First-principles data

Compound & Space group & Theory & Result \\
\hline
sillimanite (Al2SiO5) & - & SevenNet-l3i5 (machine-learned potential) & cell volume (Z = 4) 342.5 Å³ \\
Ag2MgGeS4 & I-4 & DFT-HSE06 & volume of the conventional unit cell (Z = 2) 361.1 Å³ \\
NaInSe2 & R-3m, no. 166 & DFT-HSE06 & unit cell volume (hexagonal axes) 289.8 Å³; number of formula units Z 3; volume per atom 24.15 Å³ \\
magnesium selenide & P42/mnm, no. 136 & r2SCAN+rVV10 & cell volume V (8 atoms) 216.2 Å³; volume per atom 27.03 Å³ \\